Simulation summary

crystal  symmetry  method  result
SrRh$_2$Zn$_2$B  P4/mmm, #123  r²SCAN  partial DOS of Sr 4d states at E$_F$ per eV and Sr atom 0.87; partial DOS of Rh 4d states at E$_F$ per eV and Rh atom 0.28; partial DOS of Zn 3d states at E$_F$ per eV and Zn atom 0.009; partial DOS of B 2p states at E$_F$ per eV and B atom 0.29
Y3PtGa5  P-62m  r²SCAN  partial DOS of Y 4d states at E$_F$ per eV and Y atom 0.43; partial DOS of Pt 5d states at E$_F$ per eV and Pt atom 0.073; partial DOS of Ga 4s states at E$_F$ per eV and Ga atom 0.011; partial DOS of Ga 4p states at E$_F$ per eV and Ga atom 0.11